- Mn2C (Pnnm): r2SCAN mass per unit volume 6.39 g/cc, E_coh per atom 4.77 eV atom⁻¹, density of states at the Fermi level 0.45 per eV per atom
- GdCu2Ge2 (I4/mmm): r2SCAN+rVV10 mass per unit volume 8.56 g/cc, E_compound − E_competing phases -73 meV/atom, E_coh per atom 4.70 eV atom⁻¹, density of states at the Fermi level 0.23 per eV per atom
- Na3Ti2TcO9 (P21/c, monoclinic): r2SCAN mass per unit volume 4.14 g/cc, E_coh per atom 5.34 eV atom⁻¹
- Eu3GeS4Br2 (P31m, trigonal): r2SCAN+rVV10 mass per unit volume 4.71 g/cc, E_compound − E_competing phases 128 meV/atom, E_coh per atom 4.36 eV atom⁻¹
- KNa2PO4 (I-42m, tetragonal): r2SCAN mass per unit volume 2.70 g/cc, E_coh per atom 4.60 eV atom⁻¹
- Mn3AlC (Pm-3m, cubic): r2SCAN mass per unit volume 5.46 g/cc, E_compound − E_competing phases -8 meV/atom, E_coh per atom 4.36 eV atom⁻¹, density of states at the Fermi level 0.52 per eV per atom
- NaAgF4 (I4/mcm, tetragonal): PBE mass per unit volume 3.97 g/cc, E_compound − E_competing phases -123 meV/atom, E_coh per atom 3.08 eV atom⁻¹ [measured: density 4.23 g/cm³ (KBrF4 type, powder, X-ray density)]
- NaSb3F10 (P63, hexagonal): r2SCAN mass per unit volume 4.29 g/cc, E_compound − E_competing phases -13 meV/atom, E_coh per atom 3.84 eV atom⁻¹ [measured: density 4.23 g/cm³ (measured density)]
- Ta2CrOs (Fm-3m): r2SCAN mass per unit volume 16.36 g/cc, E_compound − E_competing phases -28 meV/atom, E_coh per atom 7.19 eV atom⁻¹, density of states at the Fermi level 0.25 per eV per atom
- ScCl3 (R-3): r2SCAN+rVV10 mass per unit volume 2.46 g/cc, E_compound − E_competing phases -741 meV/atom, E_coh per atom 4.55 eV atom⁻¹ [measured: density 2.39 g/cm³ (rhombohedral, 298 K, X-ray density), cohesive energy 4.45 eV per atom (heats of formation)]
- Ac2Pt3Si5 (Ibam, orthorhombic): r2SCAN mass per unit volume 10.30 g/cc, E_compound − E_competing phases -7 meV/atom, E_coh per atom 5.72 eV atom⁻¹, density of states at the Fermi level 0.29 per eV per atom
- HgSnF8 (C2/m, monoclinic): optB86b-vdW mass per unit volume 4.61 g/cc, E_compound − E_competing phases 38 meV/atom
- MgMn2As2 (P-3m1, trigonal): r2SCAN mass per unit volume 4.84 g/cc, E_coh per atom 3.33 eV atom⁻¹
- ScOsB2 (Pnma): PBE mass per unit volume 9.38 g/cc, E_compound − E_competing phases -45 meV/atom, E_coh per atom 6.94 eV atom⁻¹, density of states at the Fermi level 0.36 per eV per atom
- MnCl3 (R-3m, rhombohedral): r2SCAN+rVV10 mass per unit volume 2.37 g/cc, E_compound − E_competing phases 127 meV/atom, E_coh per atom 3.14 eV atom⁻¹, density of states at the Fermi level 0.17 per eV per atom
- FeF3 (P21, monoclinic): r2SCAN+U mass per unit volume 3.82 g/cc, E_compound − E_competing phases 40 meV/atom [measured: FeF3 (D0_12, R-3c): density 3.52 g/cm³]
- SCl2 (Aea2): r2SCAN+rVV10 mass per unit volume 2.01 g/cc, E_compound − E_competing phases 95 meV/atom, E_coh per atom 2.12 eV atom⁻¹
- Hf2SiO6 (Imm2, orthorhombic): r2SCAN mass per unit volume 8.00 g/cc, E_compound − E_competing phases 284 meV/atom, E_coh per atom 7.11 eV atom⁻¹
- TiO2 (P42/nmc, tetragonal): r2SCAN mass per unit volume 4.49 g/cc, E_compound − E_competing phases 121 meV/atom, E_coh per atom 6.66 eV atom⁻¹ [measured: TiO2 (phase not stated): cohesive energy 1913 kJ/mol (standard enthalpy of atomisation at 298 K); TiO2 (rutile, P42/mnm): density 4.2 g/cm³]
- YCoC (P42/mmc, tetragonal): PBE mass per unit volume 5.82 g/cc, E_compound − E_competing phases -34 meV/atom, E_coh per atom 6.03 eV atom⁻¹, density of states at the Fermi level 0.56 per eV per atom
- CaCo2O4 (I-4): PBE mass per unit volume 4.07 g/cc, E_compound − E_competing phases 181 meV/atom, E_coh per atom 4.96 eV atom⁻¹, density of states at the Fermi level 0.98 per eV per atom
- Rb3La2Sb3 (Pmmn, orthorhombic): r2SCAN+rVV10 mass per unit volume 4.21 g/cc, E_compound − E_competing phases 180 meV/atom, E_coh per atom 3.25 eV atom⁻¹
- CsCaAuHg3 (P6/mmm, hexagonal): r2SCAN mass per unit volume 8.54 g/cc, E_compound − E_competing phases 43 meV/atom, E_coh per atom 1.70 eV atom⁻¹, density of states at the Fermi level 0.44 per eV per atom
- Na2TeO3 (Cc, monoclinic): r2SCAN mass per unit volume 4.17 g/cc, E_compound − E_competing phases 15 meV/atom, E_coh per atom 3.77 eV atom⁻¹
- Lu2(CN2)3 (C2/m, monoclinic): rev-vdW-DF2 mass per unit volume 4.64 g/cc
- β-ErH2 (Fm-3m, cubic): PBE mass per unit volume 8.36 g/cc, E_compound − E_competing phases -24 meV/atom, density of states at the Fermi level 0.21 per eV per atom [measured: density 8.36 g/cm³ (fluorite)]
- ordered Ta0.5Nb0.5N (P-6m2, hexagonal), superlattice with 1/1 periodicity: r2SCAN mass per unit volume 11.58 g/cc, average nearest-neighbor distance ⟨d_NN⟩ 2.224 angstrom, unit-cell edge length a 2.944 angstrom, length of lattice vector c 5.763 angstrom, avg. distance from Ta to its 6 NNs 2.220 angstrom, avg. distance from Nb to its 6 NNs 2.236 angstrom
- Li2IrPt (Imm2, orthorhombic): r2SCAN mass per unit volume 12.43 g/cc, density of states at the Fermi level 0.41 per eV per atom
- BaSrInTaO6 (I-4): r2SCAN mass per unit volume 7.37 g/cc, E_compound − E_competing phases 14 meV/atom, E_coh per atom 6.09 eV atom⁻¹
- NO2 (P21/m, monoclinic): r2SCAN+D4 mass per unit volume 1.91 g/cc [measured: NO2 (solid, Im-3): density 1.979 g/cm³ (78 K)]
- LiMg2Zr4Cu (P4/mmm, tetragonal): r2SCAN mass per unit volume 4.81 g/cc, E_compound − E_competing phases 4 meV/atom, E_coh per atom 4.02 eV atom⁻¹, density of states at the Fermi level 0.57 per eV per atom
- BiTeI (P42/mmc, tetragonal): r2SCAN+rVV10 mass per unit volume 6.56 g/cc, E_compound − E_competing phases 68 meV/atom, E_coh per atom 2.51 eV atom⁻¹ [measured: BiTeI (P3m1): density 6.91 g/cm³]